Computed values

With DFT (r2SCAN), we obtain for MgAu8In2 (#12) an unsigned quadrupole coupling constant (QCC) of In of 111 MHz and a highest-frequency In NQR line of 17.1 MHz. With the study of a defect in DD-RSH-CAM (with r2SCAN+rVV10's lattice and size correction), we obtain for As incorporated on the S sublattice (As_S) in N3SO2F (#9) a depth of the defect donor level below the conduction band edge (DD-RSH-CAM functional) of 7.07 eV, a defect acceptor ionization energy E_A − E_V from DD-RSH-CAM of 4.42 eV and a DD-RSH-CAM energy separation between the deepest defect level and the nearer of the VBM and CBM of 4.42 eV.